[r2SCAN+rVV10 with HSE06 band edges] tungstenite (WS2) in P63/mmc, #194, zinc replacing tungsten (Zn_{W}), under the most favorable growth conditions for the defect (remark: further charges may be stable): E_f(q = +2, EF = E_VBM) = 5.07 eV, E_f(q = +1, EF = E_VBM) = 4.65 eV, E_f(q = 0, EF = E_VBM) = 4.31 eV, E_f(q = -1, EF = E_VBM) = 4.63 eV, E_f(q = -2, EF = E_VBM) = 5.69 eV
[r2SCAN with HSE06 band edges] Ho3TbS6 in P21/m, #11, holmium-site vacancy (V_{Ho}), Wyck. 2e, frac. coords 0.16 0.25 0.58, defect's lowest-energy growth limit: E_f(q = +1, EF = E_VBM) = 1.43 eV, E_f(q = 0, EF = E_VBM) = 2.57 eV, E_f(q = -1, EF = E_VBM) = 3.06 eV, E_f(q = -3, EF = E_VBM) = 5.20 eV